crystal, space group, system, method, remark, result, experimental value
strontium zinc bismuth phosphide Sr2ZnBiP, "P21/m, No. 11", -, r²SCAN+rVV10, -, c_V(298 K) 0.248 kJ/(kg K), -
platinum germanide Pt3Ge2, "Pnma, No. 62", -, r2SCAN, -, imaginary permittivity ε″ at 633 nm 20, -
Fe2Ni8B, Immm, -, r2SCAN, -, volume 10.5 Å3/atom, -
Pd5Pt intermetallic, "C2/m, No. 12", -, r2SCAN, -, shear modulus of elasticity 61.4 GPa; Young's modulus E 167 GPa; Poisson's ratio ν 0.36; mass per unit volume 13.4 g/cm^3; bulk modulus 197 GPa; Ranganathan–Ostoja-Starzewski anisotropy index 0.74, -
Co2As (dicobalt arsenide), "Fm-3m, No. 225", -, r2SCAN, -, real part ε_1 of the complex permittivity for 633 nm light -3.2; imaginary permittivity ε″ at 633 nm 16, -
beta-silicon nitride, -, pair made of oxygen replacing nitrogen and oxygen replacing nitrogen, HSE06, the host may rearrange around O_N–O_N(-2), transition level ε(0/2−) measured from the VBM 4.27 eV; transition level ε(0/2−) measured down from the CBM 1.50 eV, -
KSbP2Se6, "P21, No. 4", -, G₀W₀@r²SCAN, -, onset of fast impact ionization (II) by conduction electrons in one-shot GW 5.39 eV; theoretical G0W0 band gap used for the impact ionization rates 2.96 eV; onset of fast hole impact ionization (II) in one-shot GW 4.2 eV; one-shot GW lifetime of electrons 15 eV above the bottom of the conduction band 0.56 fs, -
Ag2HgSnS2Te2, Fmm2, -, PBEsol, -, Hill shear modulus 12.09 GPa; Young's modulus E in the Hill approximation 33.58 GPa; Γ-point frequency of the computational cell's topmost phonon branch 284.7 cm^-1; Voigt-Reuss-Hill Poisson ratio ν_VRH 0.389; v_L (polycrystal) 3.246 km s⁻¹; shear sound speed (polycrystalline) 1.385 km s⁻¹, -
Sc4O5, I4/m, (101) surface, r2SCAN, -, work function φ 2.93 eV, -
Na2SnO3, C2/c, at 600 K, r2SCAN, -, third-order force as a percentage of the second-order force for classical thermal displacements 24; four-phonon share of heat-carrying phonon scattering in per cent 17; percentage contribution of tunneling to thermal conductivity 20, -
Al(C4O4)(OH)·3H2O, "P-1, No. 2", -, r²SCAN+rVV10, -, shortest H–O bond length 0.98 Å; shortest C–O bond length 1.24 Å; shortest Al–O bond length 1.87 Å, -
EuRb2P4O12, "I-4, No. 82", -, r2SCAN, -, magnetisation μ_0M 0.28 T, -
CaSiO3 (calcium metasilicate), "P21/m, No. 11", -, r²SCAN shifted to the HSE06 gap, -, refractive index extrapolated to infinite wavelength 1.63; ε_∞ 2.67; refractive index at a wavelength of 589 nm 1.65; optical birefringence (λ → ∞) 0.018; birefringence at 589 nm 0.019; reciprocal dispersive power 66, "CaSiO3 (phase not stated): refractive index 1.62; CaSiO3 (wollastonite, triclinic, P-1): size of the birefringence 0.014 (at 589 nm, natural mineral)"
Rb2GeClBr3, "Immm, No. 71", -, rev-vdW-DF2, -, volume 35.4 Å3/atom, -
YCoP, P63/mmc, -, r2SCAN, -, heat of formation -1.08 eV per atom, -
MgLa2CoAu intermetallic, "P4/mmm, No. 123", -, MACE-MPA-0 (machine-learned potential), -, Hill shear modulus 14.63 GPa; Young's modulus E in the Hill approximation 39.42 GPa; single-crystal elastic constant C11 62.44 GPa; single-crystal elastic constant C12 36.72 GPa; single-crystal elastic constant C13 25.02 GPa; single-crystal elastic constant C33 89.48 GPa, -
YPtAl intermetallic, "P-6m2, No. 187", -, the RPA on two polymorphs (on r²SCAN's orbitals), -, RPA total-energy difference with respect to the other phase (positive if this one is higher) 170 meV/atom, -
cobalt niobium selenide CoNb2Se6, "C2/m, No. 12", -, r²SCAN+rVV10, -, volume 21.8 Å3/atom, -
yttrium aluminum sulfide YAlS3, "Pnma, No. 62", -, HSE06, -, ε_∞ 6.60; refraction index 2.57; double refraction 0.056; reflectivity below the band gap 0.193; electronic dipole polarizability 14.9 Å³ per formula unit, -
cubic CoAl (100)/bcc Mo (100) interface, -, -, r²SCAN+rVV10, -, interfacial work of separation 5.49 J m⁻²; shortest interfacial contact distance 2.32 Å; contact potential difference Φ(CoAl) − Φ(Mo) 0.27 eV, -
calcium manganese iodide Ca2MnI6, "P-31m, No. 162", -, rVV10, -, softest optical mode frequency at q = 0 (negative if unstable) 33.99 cm^-1, -
Ca2FeO3Cl, P4/nmm, "(100) surface, ending in Ca2FeO3Cl over Ca2FeO3Cl, from the bulk band edges", r²SCAN+U, -, CBM depth below vacuum 2.23 eV, -
silver nickel tin fluoride Ag2NiSnF8, "P2/m, No. 10", -, r²SCAN+U, -, avg. Bader vol. (Ag) 19.6 Å3; avg. Bader vol. (Ni) 9.6 Å3; avg. Bader vol. (Sn) 9.5 Å3; avg. Bader vol. (F) 15.1 Å3, -
Ag5Bi2F12, C2/m, -, r2SCAN, -, E above hull 78 meV/atom; cohesion energy 3.28 eV per atom; mass per unit volume 7.21 g/cm^3; formation energy with SOC -1.663 eV per atom, -